DFT results

trigonal SrPdRhO₆ [P312] was studied in r2SCAN, where its elastic constant (C11) equals 194 GPa, its elastic constant (C12) equals 104 GPa, its elastic constant (C13) equals 67.3 GPa, its elastic constant (C33) equals 106 GPa, its elastic constant (C44) equals 41.3 GPa and its elastic constant (C15) equals -13.2 GPa.

Within r2SCAN+U and HSE06, monoclinic YWO₄ [C2] is found to have an elastic constant (C46) of -8.9 GPa.

Within r2SCAN, monoclinic Ca₂YVO₆ [P2₁/c] is found to have an elastic constant (C11) of 247 GPa, an elastic constant (C12) of 129 GPa, an elastic constant (C13) of 90.5 GPa, an elastic constant (C22) of 277 GPa, an elastic constant (C23) of 87.8 GPa and an elastic constant (C33) of 282 GPa.

Within r2SCAN, MgH2 [Pbca] is found to have an elastic constant (C44) of 35.1 GPa, an elastic constant (C55) of 29.3 GPa and an elastic constant (C66) of 36.5 GPa.

Within r2SCAN, SrMnAl4 [Pmma] is found to have an elastic constant (C44) of 49.8 GPa, an elastic constant (C55) of 36.9 GPa and an elastic constant (C66) of 71.2 GPa.

Within r2SCAN+U, orthorhombic FePd₃O₆ [Cmmm] is found to have an elastic constant (C11) of 332 GPa, an elastic constant (C12) of 149 GPa, an elastic constant (C13) of 123 GPa, an elastic constant (C22) of 356 GPa, an elastic constant (C23) of 145 GPa and an elastic constant (C33) of 303 GPa.

tetragonal MgHg₄Se₅ [I4̄m2] was studied in r2SCAN+rVV10, where its elastic constant (C11) equals 72.1 GPa, its elastic constant (C12) equals 30.6 GPa, its elastic constant (C13) equals 46.7 GPa, its elastic constant (C33) equals 60.5 GPa, its elastic constant (C44) equals 20.6 GPa and its elastic constant (C66) equals 7.2 GPa.

rhombohedral Sc₂MgRh₄In [R3̄m] was studied in r2SCAN, where its elastic constant (C11) equals 248 GPa, its elastic constant (C12) equals 105 GPa, its elastic constant (C13) equals 102 GPa, its elastic constant (C33) equals 252 GPa, its elastic constant (C44) equals 70.1 GPa and its elastic constant (C14) equals -2.8 GPa.

rhombohedral Ca₃Pd₄ [R3̄] was studied in r2SCAN, where its elastic constant (C11) equals 65.2 GPa, its elastic constant (C12) equals 49.8 GPa, its elastic constant (C13) equals 48.7 GPa, its elastic constant (C33) equals 118 GPa, its elastic constant (C44) equals 10.5 GPa and its elastic constant (C14) equals -2.5 GPa.

Within r2SCAN, Ho2O3 [C2/m] is found to have an elastic constant (C11) of 215 GPa, an elastic constant (C12) of 138 GPa, an elastic constant (C13) of 96.1 GPa, an elastic constant (C22) of 293 GPa, an elastic constant (C23) of 103 GPa and an elastic constant (C33) of 327 GPa.

Within r2SCAN, tetragonal ZrCuGa₅ [P4/mmm] is found to have an elastic constant (C11) of 139 GPa, an elastic constant (C12) of 60.8 GPa, an elastic constant (C13) of 88.3 GPa, an elastic constant (C33) of 137 GPa, an elastic constant (C44) of 42.1 GPa and an elastic constant (C66) of 33.2 GPa.

orthorhombic Cu₂InS₃ [Fdd2] was studied in r2SCAN, where its elastic constant (C11) equals 121 GPa, its elastic constant (C12) equals 45.6 GPa, its elastic constant (C13) equals 68.7 GPa, its elastic constant (C22) equals 118 GPa, its elastic constant (C23) equals 69.0 GPa and its elastic constant (C33) equals 97.5 GPa.